{"formula": "fluorite-type copper dialuminide(110) slab", "case": "outermost layer CuAl2, subsurface CuAl2", "xc": "DFT-r2SCAN", "vacuum work function [eV]": 4.61}
{"formula": "monoclinic Cu2Ca2Si(100) slab", "sg": "C2/c", "xc": "DFT-r2SCAN", "vacuum work function [eV]": 2.44}
{"formula": "rhombohedral Zn17Ho2(0001) slab", "sg": "R-3m", "case": "outermost layer Zn, subsurface Ho2Zn6", "xc": "DFT-r2SCAN", "vacuum work function [eV]": 4.06}
{"formula": "Mg4Sc3Ag", "sg": "P4/mmm", "case": "(110) surface, 4.9 Å film", "xc": "HISS", "vacuum work function [eV]": 3.66}
{"formula": "hexagonal GaPtZr(11-22) slab", "sg": "P-62c", "case": "outermost layer Pt, subsurface Ga", "xc": "DFT-r2SCAN", "vacuum work function [eV]": 4.41}
{"formula": "triclinic Bi2Rh(010) slab", "case": "t_film = 12.8 Å", "xc": "DFT-r2SCAN", "vacuum work function [eV]": 4.22}
{"formula": "tetragonal GaCuMg4(110) slab", "sg": "I422", "case": "outermost layer Mg, subsurface CuGa", "xc": "DFT-r2SCAN", "vacuum work function [eV]": 3.69}
{"formula": "hexagonal Al5Ba3(0001) slab", "sg": "P63/mmc", "case": "outermost layer a half layer of Ba, subsurface Al", "xc": "DFT-r2SCAN", "vacuum work function [eV]": 2.34}
{"formula": "AlB2-type tantalum diboride(11-22) slab", "sg": "P6/mmm", "xc": "DFT-r2SCAN", "vacuum work function [eV]": 4.29, "experimental value": "TaB2 (P6/mmm): work function = 4.09 eV (298 K)"}
{"formula": "Fe7Al2", "sg": "P-3m1", "case": "(0001) surface, ending in Fe over Fe and Fe", "xc": "DFT-r2SCAN", "vacuum work function [eV]": 3.83}
{"formula": "cubic InPtZr(110) slab", "sg": "F-43m", "case": "t_film = 9.0 Å", "xc": "DFT-PBEsol", "vacuum work function [eV]": 4.02}
{"formula": "VCr", "sg": "Fd-3m", "case": "(111) surface, 6.6 Å film", "xc": "MS-B86bl", "vacuum work function [eV]": 4.11}
{"formula": "cubic RhThSb(111) slab", "sg": "F-43m", "case": "outermost layer Th, subsurface Rh", "xc": "r2SCAN+rVV10", "vacuum work function [eV]": 2.58}
{"formula": "orthorhombic Ag2SbS3(010) slab", "sg": "Imm2", "case": "t_film = 11.8 Å", "xc": "r2SCAN+SOC", "remark": "doubtful", "vacuum work function [eV]": 5.46}
{"formula": "monoclinic Ni3La2Si2(001) slab", "sg": "C2/m", "case": "t_film = 11.9 Å", "xc": "r2SCAN+rVV10", "vacuum work function [eV]": 3.77}
{"formula": "tetragonal AlAg2(100) slab", "sg": "P4/nmm", "case": "t_film = 7.1 Å", "xc": "DFT-r2SCAN", "vacuum work function [eV]": 3.94}
{"formula": "PdB2O4", "sg": "I-42d", "case": "(210) surface", "xc": "DFT-r2SCAN", "vacuum work function [eV]": 6.21}
{"formula": "MoTe2 (molybdenum(IV) telluride)", "case": "Nb incorporated on the Mo sublattice in a sheet, 1 out of 12", "xc": "DFT-HSE06", "remark": "doubtful: the k-mesh, or the interpolation on it, may be too coarse", "vacuum work function [eV]": 5.10}
{"formula": "Sc3As2S", "case": "(10-10)-cut slab, approximately 10 Å thick, {211} in cubic notation, with bismuth replacing the outermost scandium", "xc": "EV93", "remark": "doubtful", "vacuum work function [eV]": 3.73}
{"formula": "monoclinic IrLa4Se2S(001) slab", "sg": "P2/m", "case": "outermost layer a half layer of La, subsurface La and IrS", "xc": "r2SCAN+rVV10", "vacuum work function [eV]": 2.68}
{"formula": "ErRh2Si2", "sg": "I4/mmm", "case": "(101) surface, ending in Rh over Si", "xc": "DFT-r2SCAN", "vacuum work function [eV]": 4.80}
{"formula": "tetragonal AlInPd2Ba(100) slab", "sg": "P4/nmm", "case": "t_film = 9.1 Å", "xc": "DFT-HSE06", "vacuum work function [eV]": 3.22}
{"formula": "orthorhombic Ta2NiS5 (tantalum nickel sulfide)", "sg": "Cmcm", "case": "(010) facet, outermost layer 2 S, subsurface 2 S and S", "xc": "r2SCAN+rVV10", "vacuum work function [eV]": 5.52}
{"formula": "orthorhombic Ag3Sb(001) slab", "sg": "Pmmn", "xc": "DFT-r2SCAN", "vacuum work function [eV]": 4.50}
{"formula": "trigonal Bi8Se7(0001) slab", "sg": "P-3m1", "case": "outermost layer Se, subsurface Bi, Se, Bi, Se, Bi, Bi, Se, Bi, Se, Bi, Se, Bi, Bi, Se, Bi, Se, Bi, Se and Bi", "xc": "r2SCAN+rVV10", "vacuum work function [eV]": 4.96}
{"formula": "tetragonal Ta5SiSb2(101) slab", "sg": "I4/mcm", "xc": "r2SCAN+rVV10", "vacuum work function [eV]": 4.33}
{"formula": "hexagonal Ga2Y(10-12) slab", "sg": "P6/mmm", "xc": "DFT-r2SCAN", "vacuum work function [eV]": 3.54}
{"formula": "tetragonal ZrSiSb(116) slab", "sg": "I4/mmm", "xc": "DFT-r2SCAN", "vacuum work function [eV]": 4.64}
{"formula": "GeSbTe3", "case": "As incorporated on the Ge sublattice in a sheet, 25% As-doped", "xc": "HISS", "vacuum work function [eV]": 5.16}
{"formula": "tetragonal Ru5ZrSc4(110) slab", "sg": "P4/mmm", "case": "t_film = 9.0 Å", "xc": "DFT-PBEsol", "vacuum work function [eV]": 4.12}
{"formula": "monoclinic Pd7Tb3P4(001) slab", "sg": "C2/m", "case": "outermost layer Pd, subsurface Tb", "xc": "DFT-r2SCAN", "vacuum work function [eV]": 3.67}
{"formula": "orthorhombic Al3Ir(010) slab", "sg": "Pnma", "case": "t_film = 11.5 Å", "xc": "sX-LDA", "vacuum work function [eV]": 3.88}